## tetragonal ordered Cs₀.₅Na₀.₅Au (I4̄2d, no. 122)
r2SCAN meta-GGA results
formation energy: -0.15 eV per atom

## tetragonal titanium orthosilicate (TiSiO₄) (I4̄, no. 82)
r2SCAN meta-GGA results
formation energy: -3.10 eV per atom

## tetragonal Ba₃Sr₂Ge₃ (I4cm, no. 108)
r2SCAN meta-GGA results
formation energy: -0.63 eV per atom

## tetragonal LaVBN (P4/nmm, no. 129)
DFT (PBEsol) results
formation energy: -0.82 eV per atom

## rhombohedral PbSn₂GeS₄ (R3m, no. 160)
r2SCAN meta-GGA results
formation energy: -0.38 eV per atom

## tetragonal Y₂BiO₂ (I4/mmm, no. 139)
r2SCAN meta-GGA results
formation energy: -2.94 eV per atom

## UTeO6 (R-3)
HSE06+D3 results
formation energy: -1.99 eV per atom

## CsSc(SH)4 (C2/m)
r²SCAN+rVV10 results
formation energy: -0.89 eV per atom

## SrZrN2 (P63/mmc)
r2SCAN meta-GGA results
formation energy: -1.56 eV per atom

## Mn2SiO4 (Pnma)
r²SCAN+U+rVV10 results
formation energy: -2.52 eV per atom
lab value: formation enthalpy -1730.5 kJ/mol (298 K)

## LaRuP (P4/nmm)
r2SCAN meta-GGA results
formation energy: -1.11 eV per atom

## cubic CaMn₃V₄O₁₂ (Im3̄, no. 204)
r2SCAN meta-GGA results
formation energy: -2.57 eV per atom